Calculated properties

At the DFT (r2SCAN) level, monoclinic SnPt6La2 (C2/m, monoclinic) shows an energy above hull of 34 meV/atom, a cohesive energy of 5.98 eV/atom, a states at Fermi level of 0.41 per eV per atom, an unenhanced Sommerfeld coefficient of 8.64 mJ/(mol K²), a density of 14.4 g/cm³ and a formation energy with spin-orbit coupling of -0.920 eV/atom.
According to DFT (r2SCAN), orthorhombic Ga2AgCa3 (Cmmm, orthorhombic) has an energy above hull of 46 meV/atom, a cohesive energy of 2.88 eV/atom, a states at Fermi level of 0.53 per eV per atom, an unenhanced Sommerfeld coefficient of 7.50 mJ/(mol K²) and a density of 4.15 g/cm³.